GdHg3 [P63/mmc] by DFT (r2SCAN) => closest Hg–Hg contact distance 3.13 Å, nearest-neighbour Gd–Hg distance 3.16 Å
B$_4$CoMg [Cmmm] by DFT (LDA) => cell volume per atom 8.1 Å^3/atom
manganese carbonate [Pnma] by r²SCAN+U => Neel temperature 45 K, T$_{MF}$ 71 K, paramagnetic Curie–Weiss temperature -92 K, magnon energy bandwidth 7.5 meV, maximum magnon velocity v$_{max}$ 3.6 km/s, minimum spin-wave velocity 1.8 km/s; vs observed: MnCO3 (R-3c): Néel temperature 32.4 K (canted, weak ferromagnet), Curie-Weiss temperature -64.5 K
BaMgInSn2 [I-4m2], 119Sn Mössbauer spectrum by DFT (r2SCAN) => δ$_{IS}$ (Sn, rel. to CaSnO$_3$ or SnO$_2$) 2.21 mm/s, Sn quadrupole splitting 1.57 mm/s, tin electric field gradient (V$_{zz}$) -18.1 ×10²¹ V/m², asymmetry parameter η of the Sn EFG tensor 0.53
AuCs$_5$I$_4$ [I4/mmm] by PET-OMat-S (machine-learned potential) => cell volume per atom 59.2 Å^3/atom
Hf2Se [P63/mmc], (0001) surface by BEEF-vdW, on RPBE's structures => ΔE$_{ads}$ of H* (DFT, BEEF-vdW) -1.02 eV
CaO$_6$Ti$_2$Zn [C2/c], mobile holes (h⁺) by r²SCAN+SOC => 900 K Seebeck coefficient when doped to 1e+18 carriers per cubic centimeter 809 μV/K, 900 K Seebeck coefficient when doped to 1e+19 carriers per cubic centimeter 610 μV/K, 900 K Seebeck coefficient when doped to 1e+20 carriers per cubic centimeter 413 μV/K, 900 K Seebeck coefficient when doped to 1e+21 carriers per cubic centimeter 219 μV/K
HgI$_4$U [C2/c] by r²SCAN+rVV10 => mean energy of the filled iodine 5p states measured from the valence band edge -2.78 eV
CaIn$_6$Pt$_4$ [I$\bar{4}$2m] by DFT (r2SCAN) => ΔH$_f$ -0.68 eV per atom
BaGa$_2$Pt$_2$ [Fddd] by DFT (r2SCAN) => imaginary dielectric function ε$_2$ (interband only) at 3 eV 8.5, imaginary dielectric function ε$_2$ (interband only) at 5 eV 6.3
Zr3FePd12 [P4/mmm] by DFT (r2SCAN) => electronic density of states at the Fermi level N(E$_F$) 0.11 per eV per atom
Al$_3$B$_2$Ru$_4$ [P4/mmm], (210) facet, terminated by half a plane of Ru$_2$Al over B by DFT (r2SCAN) => vertical relaxation of surface ruthenium (negative towards the centre of the slab) -0.42 Å, vertical relaxation of surface aluminum (negative towards the centre of the slab) 0.01 Å
red lead [P4$_2$/mbc] by GW (G0W0@r²SCAN) => theoretical electronic band gap 2.51 eV; vs observed: band gap 2.25 eV (red lead)
Ag$_3$Ba$_2$Sb$_4$Zn [P$\bar{4}$m2] by r²SCAN+rVV10 => abs. cross section per particle volume (small sphere in water, 400–700 nm) 13 μm²/μm³, abs. cross section per particle volume (small sphere in water, 700–1350 nm) 8.8 μm²/μm³
lutetium titanate [C2/m], mobile holes (h⁺) by r²SCAN+SOC => 900 K Seebeck coefficient when doped to 1e+18 carriers per cubic centimeter 824 μV/K, 900 K Seebeck coefficient when doped to 1e+19 carriers per cubic centimeter 626 μV/K, 900 K Seebeck coefficient when doped to 1e+20 carriers per cubic centimeter 428 μV/K, 900 K Seebeck coefficient when doped to 1e+21 carriers per cubic centimeter 236 μV/K
B$_3$BiF$_{12}$ [P6$_3$/m] by r²SCAN shifted to the HSE06 gap => zero-frequency electronic refractive index 1.45, high-frequency dielectric constant 2.11, refractive index at a wavelength of 589 nm 1.46, birefringence in the long-wavelength limit 0.001, birefringence (λ = 589 nm) 0.001, Abbe no. 75